{"compound": "hafnium aluminum silicide Hf₂AlSi₂", "space_group": "Immm", "method": "the bands' velocities (r2SCAN, with PBEsol's spin-orbit correction)", "plasma energy ħω_p calculated with r2SCAN, including any SOC shift [eV]": 4.21}